Calculated properties

* monoclinic TiGe2O6 (C2/c, No. 15), vanadium-for-Ti substitution: r²SCAN with HSE06 band edges (remark: further charges may be stable) ε(0/+1) − Ev 2.71 eV, Ec − ε(0/+1) 2.42 eV, ε(-1/0) − Ev 3.64 eV, Ec − ε(-1/0) 1.49 eV
* orthorhombic Ba2Ge (Pnma, No. 62), K-for-Ba substitution, site 4c at 0.02 0.25 0.17: r²SCAN with HSE06 band edges ε(-1/0) − Ev 0.01 eV, Ec − ε(-1/0) 0.31 eV
* rutile MgF2 (P42/mnm), Sc on Mg's site: HSE06 ε(0/+1) − Ev 7.71 eV, Ec − ε(0/+1) 1.76 eV
* MgCd4Te5 (I-4m2), interstitial H: HSE06 ε(-1/+1) − Ev 1.42 eV, Ec − ε(-1/+1) 0.44 eV